Simulation summary

Calculations on cubic Ru$_7$Pd [Im$\bar{3}$m] with PET-OMat-S (machine-learned potential) yield a unit cell volume of 230.3 Å³, a number of atoms in the cell of 16 and a volume per atom of 14.39 Å³.
With r2SCAN, we obtain for V5Pt [Cmmm] a unit cell volume of 160.9 Å³ and a number of atoms in the cell of 12.